Calculated properties

compound  symmetry  system  theory  result
rocksalt CaO  Fm-3m  Mg incorporated on the Ca sublattice (Mg<sub>Ca</sub>)  r²SCAN with HSE06 band edges  number of unpaired spins in charge state +1 1; number of unpaired spins in charge state 0 0.00
MnAl<sub>2</sub>Sn  P-1  -  r2SCAN  V/N 19.6 A^3/atom